Formula & Symmetry & experimental value & Theory & Result \\
\hline
yttrium titanium phosphide YTiP$_{2}$ & R$\bar{3}$m & - & r²SCAN & energy above the convex hull 108 meV atom⁻¹; crystal binding energy relative to isolated atoms 5.38 eV/atom; density of states at the Fermi level 0.49 per eV per atom; γ$_{bare}$ 4.64 mJ/(mol K²); calculated density 4.39 g/cc \\
Sc3Sn4 & Cmcm & - & r²SCAN & energy above the convex hull 73 meV atom⁻¹; crystal binding energy relative to isolated atoms 4.12 eV/atom; density of states at the Fermi level 0.40 per eV per atom; γ$_{bare}$ 6.51 mJ/(mol K²); calculated density 5.97 g/cc; formation energy with SOC -0.529 eV/atom \\
Sr2Pd3CuAs4 & P-4m2 & - & r²SCAN & energy above the convex hull 16 meV atom⁻¹; crystal binding energy relative to isolated atoms 3.90 eV/atom; density of states at the Fermi level 0.37 per eV per atom; γ$_{bare}$ 8.7 mJ/(mol K²); calculated density 7.22 g/cc \\
ScMgPdPt & F-43m & - & r²SCAN & energy above the convex hull 8 meV atom⁻¹; crystal binding energy relative to isolated atoms 4.89 eV/atom; density of states at the Fermi level 0.56 per eV per atom; γ$_{bare}$ 5.24 mJ/(mol K²); calculated density 9.22 g/cc; formation energy with SOC -0.996 eV/atom \\
Y-Al compound Y$_{2}$Al & I4/mmm & Y2Al (Pnma): density = 4.344 g/cm³ (X-ray density) & r²SCAN & energy above the convex hull 55 meV atom⁻¹; crystal binding energy relative to isolated atoms 4.22 eV/atom; density of states at the Fermi level 0.72 per eV per atom; γ$_{bare}$ 5.10 mJ/(mol K²); calculated density 4.19 g/cc \\
copper palladium selenide Cu$_{2}$PdSe$_{4}$ & Imma & - & r²SCAN & energy above the convex hull 49 meV atom⁻¹; crystal binding energy relative to isolated atoms 3.35 eV/atom; density of states at the Fermi level 0.59 per eV per atom; γ$_{bare}$ 9.80 mJ/(mol K²); calculated density 6.58 g/cc \\
strontium palladium phosphide Sr$_{2}$PdP$_{3}$ & P2$_{1}$/c & - & r²SCAN & energy above the convex hull 7 meV atom⁻¹; crystal binding energy relative to isolated atoms 4.02 eV/atom; density of states at the Fermi level 0.42 per eV per atom; γ$_{bare}$ 5.88 mJ/(mol K²); calculated density 4.59 g/cc \\
lithium americium selenide LiAmSe$_{2}$ & R$\bar{3}$m & - & r²SCAN & energy above the convex hull 14 meV atom⁻¹; crystal binding energy relative to isolated atoms 3.91 eV/atom; density of states at the Fermi level 0.64 per eV per atom; γ$_{bare}$ 6.08 mJ/(mol K²); calculated density 7.00 g/cc; formation energy with SOC -1.714 eV/atom \\